DFT results

## BaPd₂Ag (R-3m, no. 166)
r2SCAN meta-GGA results
interband imaginary permittivity ε″ at 3 eV: 8.5
interband imaginary permittivity ε″ at 5 eV: 4.4

## Rh2Si on Si(110), with segregated H
r2SCAN meta-GGA results
specific interface energy γi: 0.23 J/m²

## Be₃HgTe₄ (P-43m, no. 215)
DFT-LDA results
calculated electronic band gap: 0.97 eV

## ordered Ga₀.₇₅Al₀.₂₅P₀.₅Sb₀.₅ (P3m1, no. 156)
r2SCAN meta-GGA results
lowest optical phonon frequency at Γ (imaginary shown as negative): 43.53 cm-1

## BeAg₂SnS₄ (I-42m, no. 121)
r2SCAN meta-GGA results
lowest optical phonon frequency at Γ (imaginary shown as negative): 49.90 cm-1
lattice thermal conductivity κ⊥ (normal to c) at 300 K: 1.351 W/mK

## C7H6NNaO3S2 (P212121), (012) surface, ending in O (out of NaHOS) over H, H, H, NaHS (out of NaHOS) and HO
r²SCAN+rVV10 results
surface energy γ: 0.21 J/m²

## Ba2CuScO4 (P4/mmm), electrons
HSE06 + SOC results
thermopower at 600 K for a doping level of 1e+18 cm⁻³: -697 uV/K
thermopower at 600 K for a doping level of 1e+19 cm⁻³: -499 uV/K
thermopower at 600 K for a doping level of 1e+20 cm⁻³: -304 uV/K
thermopower at 600 K for a doping level of 1e+21 cm⁻³: -127 uV/K

## film of tetragonal AgYTe₂ (001) on cubic Sr₃BiN (100)
r²SCAN+rVV10 results
work of separation W_sep: 1.17 J/m²
minimum interfacial distance: 2.09 Å
interface dipole: 2.18 eV

## zinc-blende CdS (F-43m), +2% uniaxial strain along [110]
PBE0 results
calculated min. direct gap: 2.568 eV
expt.: unstrained CdS (zincblende, F-43m): band gap = 2.53 eV (0 K, direct)

## Sr3Rh3Cu8 (Immm)
r2SCAN meta-GGA results
resistivity–mean free path product along the worst axis: 37.8 ×10⁻¹⁶ Ω m²

## AgSbBr4 (C2/c)
HSE06 hybrid DFT results
calculated 1L band gap: 3.02 eV

## La₅InGa₂ (I4/mcm, no. 140)
r2SCAN meta-GGA results
In 5p PDOS per atom integrated over occupied states: 2.3
occupied In 5p band center relative to the Fermi level: -1.13 eV
Ga 4s PDOS per atom integrated over occupied states: 1.2
occupied Ga 4s band center relative to the Fermi level: -5.83 eV
Ga 4p PDOS per atom integrated over occupied states: 2.2
occupied Ga 4p band center relative to the Fermi level: -1.30 eV

## Sc₃GaO₆ (R-3, no. 148), Mg substituting for Ga, site 3b, x/a = 0, y/b = 0, z/c = 0.5
r²SCAN with HSE06 band edges results
remark: further charges may be stable
free-to-bound emission linewidth at 300 K (electron capture in charge state 0): 0.65 eV

## RuSn2 (I4/mcm)
MACE-MPA-0 (machine-learned potential) results
E_form: -0.16 eV/atom

## indium orthoniobate (Cmcm, no. 63)
HSE06+BSE results
binding energy Eb of the lowest-energy direct exciton: 0.913 eV
lowest bright exciton energy: 4.473 eV
BSE refractive index at 589 nm: 1.978

## Cs2Mo4O13 (R3), temperature: 300
Boltzmann equation in r²SCAN+U results
average lattice thermal conductivity at 300 K (r2SCAN+U): 1.36 W/mK
lattice thermal conductivity along the least conductive direction at 300 K (BTE, r2SCAN+U): 0.53 W/mK
r2SCAN+U Boltzmann-transport phonon thermal conductivity anisotropy factor (highest/lowest direction) at T = 300 K: 3.32
mean fractional linewidth ⟨Γ/ω⟩ at T = 300 K from the r2SCAN+U phonon Boltzmann equation: 2.60 %
κC/(κP + κC) at T = 300 K (r2SCAN+U phonon BTE): 19.00 %

## La₂Pd₂Ga₃ (C2/m, no. 12)
r2SCAN meta-GGA results
mean atoms-in-molecules (AIM) basin volume for La: 22.6 Å^3
mean atoms-in-molecules (AIM) basin volume for Pd: 21.8 Å^3
mean atoms-in-molecules (AIM) basin volume for Ga: 19.0 Å^3

## orthorhombic Zn₂PN₃ (100) contacted by monoclinic TaTe₂ (20-1), fit 2
r²SCAN+rVV10 with HSE06 band edges results
remark: this method failed a lab check: a barrier's change between two metals on one substrate
Schottky barrier height for electrons: 3.26 eV
Schottky barrier height for holes: 0.951 eV

## VRuRhGe (I-4m2, no. 119)
r²SCAN + SOC results
V orbital moment for magnetization along the c axis: 0.007 μ_B
Ru orbital moment for magnetization along the c axis: 0.001 μ_B
Rh orbital moment for magnetization along the c axis: -0.001 μ_B
μ_orb of V (spins ∥ a): 0.000 μ_B
μ_orb of Ru (spins ∥ a): 0.003 μ_B
μ_orb of Rh (spins ∥ a): -0.003 μ_B

## CoGa35N36 (P3m1)
r²SCANh results
mean atomic volume: 11.3 Å³/atom

## Nb₂BiO₆ (C2/m, no. 12)
DFT (PBEsol) results
Debye temperature ΘD from the average sound velocity: 340.5 K

## chalcopyrite MgSnP₂, electrons in the conduction band
r²SCAN + SOC results
thermopower at 300 K for a doping level of 1e+18 cm⁻³: -277 uV/K
thermopower at 300 K for a doping level of 1e+19 cm⁻³: -122 uV/K
thermopower at 300 K for a doping level of 1e+20 cm⁻³: -120 uV/K
thermopower at 300 K for a doping level of 1e+21 cm⁻³: -67 uV/K

## BaPd (P63/mmc)
r2SCAN meta-GGA results
photon-energy span of the hyperbolic band: 0.00 eV
CIELAB chroma: 7
lightness in CIE L*a*b* colour space: 69
a* (+ red, − green): 2
yellowness (b*): 6
minimum plasma energy over polarizations: 1.95 eV

## TaVSn₂ (I4mm, no. 107), pressurized to 1 GPa
AM05 results
mean density of states in a window of roughly ±0.2 eV centred on EF: 0.829 states/eV per atom
average Fermi velocity: 3.210 10⁵ m/s